CsHoCdTe3 [Cmcm], Ho vacancy
functional: HSE06
remark: 4f levels left out
transition level above valence band (-1/-3): 1.04 eV
transition level below conduction band (-1/-3): 1.16 eV

c-elemental silicon, substitutional Bi complexed with an interstitial F atom
functional: HSE06
transition level above valence band (+2/0): 0.13 eV
transition level below conduction band (+2/0): 1.02 eV